Formula, Space group, Case, Method, Result
Ca2Ir5B4, Fmmm, "(010) surface, ending in half a plane of Ca2Ir over 2 B", DFT (r2SCAN), Δz of surface Ca (positive away from the slab center) -0.11 angstrom; Δz of surface Ir (positive away from the slab center) -0.05 angstrom
LiCaSb(0 0 1) surface, No. 62, "Li-terminated, with Sb beneath", DFT (r2SCAN), Δz of surface Li (positive away from the slab center) -0.05 angstrom
Pt5Al3(1 0 0) surface, No. 55, "Pt-terminated, with Al beneath", DFT (r2SCAN), Δz of surface Pt (positive away from the slab center) -0.36 angstrom
TbAu2Si2(1 0 1) surface, No. 139, "terminated by half a layer of Tb, with Au beneath", DFT (r2SCAN), Δz of surface Tb (positive away from the slab center) -0.40 angstrom
MgZr3PdPt2In2, Amm2, "(010) surface, ending in Zr over Pt", DFT (r2SCAN), Δz of surface Zr (positive away from the slab center) -0.27 angstrom
Co2Ni(0 0 1) surface, No. 63, "Co2Ni-terminated, with Co2Ni beneath", DFT (r2SCAN), Δz of surface Co (positive away from the slab center) -0.06 angstrom; Δz of surface Ni (positive away from the slab center) 0.00 angstrom
In2SiS3(1 0 0) surface, No. 2, "In-terminated, with S beneath", r2SCAN+rVV10, Δz of surface In (positive away from the slab center) -0.39 angstrom
LaAsTe(0 0 1) surface, No. 62, "LaTe-terminated, with As beneath", r2SCAN+rVV10, Δz of surface Te (positive away from the slab center) 0.15 angstrom; Δz of surface La (positive away from the slab center) -0.37 angstrom
Ag3SnP7, P21/m, "(001) surface, ending in 3 Ag over 3 P", DFT (r2SCAN), Δz of surface Ag (positive away from the slab center) -0.40 angstrom
orthorhombic LiCuVO4(1 2 3) surface, -, "O-terminated, with half a layer of Li, V, 2 O, O, O, LiCu2 and O beneath", DFT (r2SCAN), Δz of surface O (positive away from the slab center) -0.11 angstrom
spinel CdRh2O4(1 1 1) surface, -, "terminated by half a layer of Rh, with Cd beneath", DFT (r2SCAN), Δz of surface Rh (positive away from the slab center) -0.04 angstrom
K2MoOCl5(1 0 0) surface, No. 62, "terminated by half a layer of Cl, with Cl beneath", r2SCAN+rVV10, Δz of surface Cl (positive away from the slab center) -0.16 angstrom
B2 VTc(1 1 1) surface, -, "terminated by half a layer of Tc, with V beneath", DFT (r2SCAN), Δz of surface Tc (positive away from the slab center) -0.28 angstrom
C4H6AgN3(1 1 0) surface, No. 122, "H-terminated, with H, half a layer of C, H, N, C, H, CN, half a layer of C, NH, AgH and H beneath", r2SCAN+rVV10, Δz of surface H (positive away from the slab center) 0.03 angstrom
CoRhAs(2 1 0) surface, No. 62, "As-terminated, with Rh beneath", DFT (r2SCAN), Δz of surface As (positive away from the slab center) -0.01 angstrom
Ag2SiS3, Cmc21, "(100) surface, ending in AgS over SiS", DFT (r2SCAN), Δz of surface Ag (positive away from the slab center) -0.51 angstrom; Δz of surface S (positive away from the slab center) 0.07 angstrom
TaCoGe(0 0 1) surface, No. 62, "Co-terminated, with Ge beneath", DFT (r2SCAN), Δz of surface Co (positive away from the slab center) -0.23 angstrom
Y2MgCu2(1 1 0) surface, No. 127, "terminated by half a layer of Mg, with Y beneath", DFT (r2SCAN), Δz of surface Mg (positive away from the slab center) -0.27 angstrom
hocartite (Ag2FeSnS4), -, "(0 0 1) face, terminated by half a layer of Ag, with 2 S, pattern: 2 of 2 that end so beneath", DFT (r2SCAN), Δz of surface Ag (positive away from the slab center) -1.18 angstrom
B2 RuSi(1 1 1) surface, -, "terminated by half a layer of Ru, with Si beneath", DFT (r2SCAN), Δz of surface Ru (positive away from the slab center) -0.27 angstrom
SrNi2B2(1 1 1) surface, No. 63, "B-terminated, with Ni beneath", DFT (r2SCAN), Δz of surface B (positive away from the slab center) -0.16 angstrom
Fe6CoSi, P4/mmm, "(101) surface, ending in half a plane of Fe over 2 Fe and CoSi", DFT (r2SCAN), Δz of surface Fe (positive away from the slab center) -0.19 angstrom
TiS, P63/mmc, "(0001) surface, ending in half a plane of S over Ti", DFT (r2SCAN), Δz of surface S (positive away from the slab center) -0.11 angstrom
A15 Nb3Au(1 0 0) surface, -, "terminated by half a layer of Nb, with Nb2Au beneath", DFT (r2SCAN), Δz of surface Nb (positive away from the slab center) -0.20 angstrom